Simulation summary

Mn6Ti5Ge7O30 (P-1)
functional: r2SCAN+U
unit cell volume (48 atoms): 540.0 Å³

Li4CuB4 (P-3m1)
functional: PBE
unit cell volume (Z = 1): 101.4 Å³
volume per atom: 11.27 Å³

ZrTi2AgN (P4/mmm)
functional: r²SCAN
unit cell volume: 76.76 Å³
number of formula units Z: 1

La2OS (R-3m)
functional: r²SCAN
unit cell volume (hexagonal axes, Z = 3): 252.8 Å³

Sc3AsS (Pnma)
functional: r²SCAN
unit cell volume: 383.6 Å³
number of atoms in the cell: 20

Zn3S2Se (Imm2)
functional: Stillinger-Weber (force field)
unit cell volume (Z = 2): 252.2 Å³

Ba2MgTeO6 (Fm-3m)
functional: r²SCAN
unit cell volume: 536.7 Å³
number of formula units Z: 4
volume per atom: 13.42 Å³

Ba2AcTaO6 (C2/m)
functional: r²SCAN
unit cell volume (20 atoms): 335.4 Å³
volume per atom: 16.77 Å³

yttrium copper sulfide (YCuS2) (P2/m)
functional: PBEsol
unit cell volume: 157.1 Å³
number of atoms in the cell: 8

Pd4Cu3Ga intermetallic (I4/mmm)
functional: r²SCAN
unit cell volume (16 atoms): 214.4 Å³

alpha-GeTe (R3m)
functional: LDA
unit cell volume (hexagonal axes): 151.8 Å³
number of atoms in the cell: 6
volume per atom: 25.30 Å³

Rb2SeBr4Cl2 (I4/mmm)
functional: r2SCAN+rVV10
unit cell volume (Z = 2): 546.7 Å³

ScGe2 (Cmcm)
functional: LDA
unit cell volume (Z = 4): 206.9 Å³
volume per atom: 17.24 Å³

Hf2WRu intermetallic (P4/mmm)
functional: r²SCAN
unit cell volume: 70.28 Å³
number of formula units Z: 1

Ra5Po4S (Immm)
functional: r2SCAN+rVV10
unit cell volume: 933.0 Å³
number of formula units Z: 2
volume per atom: 46.65 Å³

TiRhP (P-62m)
functional: PBEsol
unit cell volume: 121.4 Å³
number of atoms in the cell: 9

IrCo5 (P-62m)
functional: PET-OMat-S (machine-learned potential)
unit cell volume: 69.17 Å³
number of atoms in the cell: 6

Hf3VCN3 (Amm2)
functional: PET-OMat-S (machine-learned potential)
unit cell volume: 179.8 Å³
number of formula units Z: 2
volume per atom: 11.24 Å³

Na3AlGeSe (Ima2)
functional: PBEsol
unit cell volume: 593.9 Å³
number of formula units Z: 4

CeGa intermetallic (R-3m)
functional: OFR2
unit cell volume (hexagonal axes, Z = 3): 124.7 Å³
volume per atom: 20.79 Å³

AuCu3-type YIn3
functional: PBE
unit cell volume (4 atoms): 100.8 Å³

Li2AgAuTiS4 (I222)
functional: PBEsol
unit cell volume (Z = 2): 361.2 Å³

lead hafnium tin oxide (Pb2HfSnO6) (Pmm2)
functional: PBE
unit cell volume: 143.9 Å³
number of atoms in the cell: 10

tungsten tetraboride (Immm)
functional: HISS+SOC
unit cell volume (Z = 2): 83.78 Å³

MgMoO (Cm)
functional: r²SCAN
unit cell volume: 1789 Å³
number of formula units Z: 52

tetragonal silver gallium disulfide
functional: optB86b-vdW
unit cell volume: 345.4 Å³
number of atoms in the cell: 16

potassium palladium platinum sulfide (K4PdPtS4) (Cm)
functional: PET-OMat-S (machine-learned potential)
unit cell volume: 512.5 Å³
number of atoms in the cell: 20

YGa (I41/amd)
functional: r²SCAN
unit cell volume: 381.3 Å³
number of atoms in the cell: 16
volume per atom: 23.83 Å³

barium platinum antimonide (BaPtSb) (P-6m2)
functional: r2SCAN+rVV10
unit cell volume (Z = 1): 87.96 Å³

WMo3N4 (P2/m)
functional: MACE-MPA-0 (machine-learned potential)
unit cell volume: 79.48 Å³
number of formula units Z: 1

TlBi2 intermetallic (P6/mmm)
functional: r²SCAN
unit cell volume (Z = 1): 95.91 Å³

lithium titanium nitride (Li5TiN3) (Imm2)
functional: r²SCAN
unit cell volume: 169.2 Å³
number of formula units Z: 2